Formula & Space group & Method & Result \\
\hline
BaMgSiO₄ & P6₃, No. 173 & r²SCAN & unit cell volume (42 atoms) 631.7 Å³ \\
InAl₂N₃ & P3m1, No. 156 & PET-OMat-S (machine-learned potential) & unit cell volume 74.09 Å³; number of atoms in the cell 6 \\